PtAu5 (space group Cmmm) | DFT-r2SCAN | unit-cell volume: 205.3 Å³ | number of formula units Z: 2
tetragonal RhPtCuAl6 intermetallic (space group P4mm) | DFT-PBEsol | unit-cell volume (Z = 1): 149.6 Å³ | volume per atom: 16.62 Å³